First-principles data

With r2SCAN, we obtain for rhombohedral Au3 S3 Sb1 (space group R3c) a valence-band separation Ev1 − Ev2 of 0.44 eV.
With r2SCAN, we obtain for monoclinic In1 Li3 O8 P2 (space group C2/m) a valence-band separation Ev1 − Ev2 of 0.44 eV.
Calculations on monoclinic Rb₂NaZn₂H₅C₄O₁₄ (space group P2₁/c) with r²SCAN+rVV10 yield a valence-band separation Ev1 − Ev2 of 0.00 eV.
Calculations on K3GaH6 (space group Cmc21) with r2SCAN yield a valence-band separation Ev1 − Ev2 of 0.06 eV.